Formula & Space group & System & Method & Result & experimental value \\
\hline
SrNiBi2 & C2/m & - & r2SCAN+rVV10 & energy above the hull (EAH) 76 meV/atom; E_coh 3.46 eV atom⁻¹; density of states at the Fermi level 0.59 per eV per atom; bare electronic specific heat coefficient γ 5.56 mJ/(mol K²); ρ 8.62 g/cm^3; DFT+SOC formation energy -0.448 eV atom⁻¹ & - \\
monoclinic Be₂S₅ScSm & Cm & - & PET-OMat, harmonic, on a structure that the potential relaxed and DFT didn't & first phononic band gap edge ratio from a machine-learned interatomic potential (upper/lower, 1 when there is no gap) 1; zero-point energy from a machine-learned potential 51.6 meV/atom; S_vib (298 K, MLIP) 215.1 J/(mol K) & - \\
monoclinic BaP₃Pt₂ & P2₁/c & - & DFT-r2SCAN & vibrational entropy at 50 K 31.8 J/(mol K); vibrational entropy at 100 K 75.0 J/(mol K); vibrational entropy at 200 K 143.4 J/(mol K); vibrational entropy at 298 K 193.2 J/(mol K); vibrational entropy at 600 K 291.0 J/(mol K); vibrational entropy at 1000 K 366.0 J/(mol K) & - \\
Mg2RhZn6 & P-3m1 & - & DFT-r2SCAN & energy above the hull (EAH) 92 meV/atom; E_coh 2.16 eV atom⁻¹; density of states at the Fermi level 0.31 per eV per atom; bare electronic specific heat coefficient γ 6.57 mJ/(mol K²); ρ 6.28 g/cm^3 & - \\
rhombohedral Al₃Ni₄Ta & R3̄m & - & r2SCAN, harmonic & upper edge divided by lower edge of the lowest-frequency gap in the r2SCAN phonon spectrum (set to 1 without a gap) 1.29; r2SCAN ZPE 38.1 meV/atom; lattice vibrational entropy (r2SCAN, T = 298 K) 234.4 J/(mol K) & - \\
HfPt3Zn2 & P-3m1 & - & DFT-r2SCAN & energy above the hull (EAH) 75 meV/atom; E_coh 5.19 eV atom⁻¹; density of states at the Fermi level 0.37 per eV per atom; bare electronic specific heat coefficient γ 5.28 mJ/(mol K²); ρ 15.85 g/cm^3; DFT+SOC formation energy -0.767 eV atom⁻¹ & - \\
orthorhombic Pd₃Pt₄ & Immm & - & DFT-r2SCAN & energy above the hull (EAH) 14 meV/atom; E_coh 5.03 eV atom⁻¹; density of states at the Fermi level 1.52 per eV per atom; bare electronic specific heat coefficient γ 25.13 mJ/(mol K²); ρ 17.23 g/cm^3; DFT+SOC formation energy -0.029 eV atom⁻¹ & - \\
cubic AlRu₂Sc & Fm3̄m & - & DFT-PBEsol & linear CTE α_avg (300 K) 8.974 10⁻⁶/K; thermodynamic Grüneisen parameter γ_th at room temperature 1.827; heat capacity at room temperature under constant pressure 95.64 J/(mol K); standard entropy at 298.15 K 118.08 J/(mol K) & - \\
hexagonal Cd₃P₃Pr & P6₃/mmc & temperature: 600 & self-consistent phonons (a learned potential corrected by r2SCAN, on DFT's structure as the potential relaxed it when warm) & vibrational entropy at 600 K from SCPH with an r2SCAN-corrected machine-learning potential 378.0 J/(mol K); lowest temperature of dynamical stability from SCPH with an r2SCAN-corrected MLIP 0.0 K; σ^A (600 K, SCPH, r2SCAN-corrected MLIP, no zero-point motion) 0.36 & - \\
CaCu4Al8 & I4/mmm & - & DFT-r2SCAN & vibrational entropy at 50 K 17 J/(mol K); vibrational entropy at 100 K 86 J/(mol K); vibrational entropy at 200 K 234 J/(mol K); vibrational entropy at 298 K 344 J/(mol K); vibrational entropy at 600 K 559 J/(mol K); vibrational entropy at 1000 K 723 J/(mol K) & - \\
Sc3RhCo2 & P4/mmm & - & PBEsol+DMFT & Sommerfeld constant 10.230 mJ/(mol K²) & - \\
tetragonal CLaMgTi₂ & P4/mmm & - & PBEsol+DMFT & Sommerfeld constant 19.785 mJ/(mol K²) & - \\
trigonal MoS₆SnTa & P3m1 & at 4.5 GPa & PBEsol+DMFT & Sommerfeld constant 7.245 mJ/(mol K²) & - \\
orthorhombic Ca₃H₂In & Cmcm & - & DFT-r2SCAN & energy above the hull (EAH) 5 meV/atom; E_coh 2.78 eV atom⁻¹; density of states at the Fermi level 0.38 per eV per atom; bare electronic specific heat coefficient γ 5.40 mJ/(mol K²); ρ 2.88 g/cm^3 & - \\
orthorhombic CsIO₄ & Pnma & - & DFT-r2SCAN & C_V at 50 K 57.0 J/(mol K); C_V at 100 K 81.0 J/(mol K); C_V at 200 K 105.6 J/(mol K); C_V at 298 K 119.4 J/(mol K); C_V at 600 K 138.6 J/(mol K); C_V at 1000 K 145.2 J/(mol K) & - \\
TiTaMo4 & Cmmm & - & PBEsol+DMFT & Sommerfeld constant 8.424 mJ/(mol K²) & - \\
cubic SnTi₃ & Pm3̄n & - & DFT-r2SCAN & energy above the hull (EAH) 0.0 meV/atom; E_coh 4.67 eV atom⁻¹; density of states at the Fermi level 0.61 per eV per atom; bare electronic specific heat coefficient γ 5.72 mJ/(mol K²); ρ 5.95 g/cm^3; DFT+SOC formation energy -0.344 eV atom⁻¹ & SnTi3 (P63/mmc): density = 6 g/cm³ \\
tetragonal CIn₂Ti₄ & I4₁/amd & - & r2SCAN+DMFT at 600 K with a fixed double counting & smaller of the magnetic-ion shares of the valence and conduction band edge states in DMFT, taken as 0 when no gap exists or a wide band sets it 0.00 %; electronic heat capacity coefficient by DMFT 23.17 mJ/(mol K²) & - \\
cubic Co₂IrNb & Fm3̄m & - & PBEsol+DMFT & Sommerfeld constant 129.28 mJ/(mol K²) & - \\
tetragonal AlInPd₂ & P4/mmm & - & DFT-r2SCAN & energy above the hull (EAH) 14 meV/atom; E_coh 4.28 eV atom⁻¹; density of states at the Fermi level 0.31 per eV per atom; bare electronic specific heat coefficient γ 2.88 mJ/(mol K²); ρ 9.30 g/cm^3 & - \\
monoclinic La₂PtSn₃ & Cm & - & DFT-r2SCAN & energy above the hull (EAH) 70 meV/atom; E_coh 4.77 eV atom⁻¹; density of states at the Fermi level 0.36 per eV per atom; bare electronic specific heat coefficient γ 5.10 mJ/(mol K²); ρ 8.62 g/cm^3; DFT+SOC formation energy -0.879 eV atom⁻¹ & - \\
Cs3Ce2SnS6 & C2/m & - & r2SCAN+rVV10 & energy above the hull (EAH) 41 meV/atom; E_coh 4.46 eV atom⁻¹; density of states at the Fermi level 0.90 per eV per atom; bare electronic specific heat coefficient γ 25.4 mJ/(mol K²); ρ 4.48 g/cm^3; DFT+SOC formation energy -1.717 eV atom⁻¹ & - \\
Ta5Nb4Ni28 & C2/m & - & r2SCAN, harmonic & upper edge divided by lower edge of the lowest-frequency gap in the r2SCAN phonon spectrum (set to 1 without a gap) 1; r2SCAN ZPE 35.2 meV/atom; lattice vibrational entropy (r2SCAN, T = 298 K) 1080 J/(mol K); harmonic ρc_v(298 K) from r2SCAN 3.21 MJ/(m³·K) & - \\
orthorhombic Ag₂AlSc₂ & Cmmm & - & DFT-r2SCAN & energy above the hull (EAH) 73 meV/atom; E_coh 3.77 eV atom⁻¹; density of states at the Fermi level 0.68 per eV per atom; bare electronic specific heat coefficient γ 8.00 mJ/(mol K²); ρ 5.72 g/cm^3 & - \\
Mn2Ge & P-62m & - & DFT-r2SCAN & energy above the hull (EAH) 4 meV/atom; E_coh 3.62 eV atom⁻¹; density of states at the Fermi level 0.44 per eV per atom; bare electronic specific heat coefficient γ 3.09 mJ/(mol K²); ρ 7.16 g/cm^3 & - \\
cubic CoInMgNi & F4̄3m & - & DFT-r2SCAN & energy above the hull (EAH) 105 meV/atom; E_coh 3.43 eV atom⁻¹; density of states at the Fermi level 0.29 per eV per atom; bare electronic specific heat coefficient γ 2.76 mJ/(mol K²); ρ 7.31 g/cm^3 & - \\
tetragonal NbSn₂ & I4/mmm & (001) facet, 4.6 Å film & PBEsol+DMFT & Sommerfeld constant 8.241 mJ/(mol K²) & - \\
Sn2TiTe6 & P-31m & - & PBEsol+DMFT & Sommerfeld constant 20.322 mJ/(mol K²) & - \\
Sr2Mg4Sn3Ge & P-4m2 & - & DFT-r2SCAN & energy above the hull (EAH) 53 meV/atom; E_coh 2.88 eV atom⁻¹; density of states at the Fermi level 0.24 per eV per atom; bare electronic specific heat coefficient γ 5.7 mJ/(mol K²); ρ 4.32 g/cm^3; DFT+SOC formation energy -0.475 eV atom⁻¹ & - \\
hexagonal Ba₃C₃N₃Ni & P6₃/m & - & DFT-r2SCAN & energy above the hull (EAH) 0.0 meV/atom; E_coh 5.46 eV atom⁻¹; density of states at the Fermi level 0.20 per eV per atom; bare electronic specific heat coefficient γ 4.7 mJ/(mol K²); ρ 4.29 g/cm^3 & - \\
tetragonal PPrS₄ & I4₁/acd & - & DFT-r2SCAN & vibrational entropy at 50 K 19.2 J/(mol K); vibrational entropy at 100 K 56.4 J/(mol K); vibrational entropy at 200 K 121.8 J/(mol K); vibrational entropy at 298 K 169.8 J/(mol K); vibrational entropy at 600 K 265.8 J/(mol K); vibrational entropy at 1000 K 340.2 J/(mol K) & - \\
tetragonal Au₂Ta & I4/mmm & - & r2SCAN, quasi-harmonic to first order, at constant pressure, with the electrons' part, if any & constant-pressure heat capacity C_p at room temperature computed with the r2SCAN functional 76.2 J/(mol K) & - \\